{"formula": "trigonal Sn2YBa3O9", "sg": "P-3m1, No. 164", "xc": "r2SCAN meta-GGA", "molecular-field ordering temperature [K]": 89, "Weiss constant θ [K]": 88, "magnon bandwidth [meV]": 601}
{"formula": "orthorhombic BaMnO4B", "sg": "Pnma, No. 62", "xc": "r2SCAN+U", "molecular-field ordering temperature [K]": 102, "Weiss constant θ [K]": 102, "magnon bandwidth [meV]": 28, "spin-wave stiffness coefficient [meV Å²]": 2.8, "micromagnetic exchange stiffness [pJ/m]": 0.05}
{"formula": "tetragonal Al2CuMn", "sg": "P4/mmm, No. 123", "xc": "r2SCAN meta-GGA", "molecular-field ordering temperature [K]": 1150, "Weiss constant θ [K]": 1150, "magnon bandwidth [meV]": 354}
{"formula": "Sr3CoRhO6", "sg": "C2/c", "xc": "r2SCAN+U", "molecular-field ordering temperature [K]": 82, "Weiss constant θ [K]": 69}
{"formula": "Cr2O5", "sg": "Pmmn", "xc": "r2SCAN meta-GGA", "molecular-field ordering temperature [K]": 396, "Weiss constant θ [K]": -207, "magnon bandwidth [meV]": 248, "maximum magnon velocity v_max [km s⁻¹]": 60, "experiment": "Cr2O5 (phase not stated): Curie-Weiss temperature -140 K"}
{"formula": "Na3Cu(NO3)(P2O7)·3H2O", "sg": "P21/m", "xc": "r2SCAN+U", "molecular-field ordering temperature [K]": 12, "Weiss constant θ [K]": -12, "magnon bandwidth [meV]": 6.2, "maximum magnon velocity v_max [km s⁻¹]": 3.9}
{"formula": "RbMnCr2O8", "sg": "P-1", "xc": "r2SCAN+U", "molecular-field ordering temperature [K]": 45, "Weiss constant θ [K]": -49, "magnon bandwidth [meV]": 6.0, "maximum magnon velocity v_max [km s⁻¹]": 4.5}
{"formula": "hexagonal MnLa4OS6", "sg": "P63mc, No. 186", "xc": "r2SCAN meta-GGA", "molecular-field ordering temperature [K]": 108, "Weiss constant θ [K]": -117, "magnon bandwidth [meV]": 11, "maximum magnon velocity v_max [km s⁻¹]": 5.6}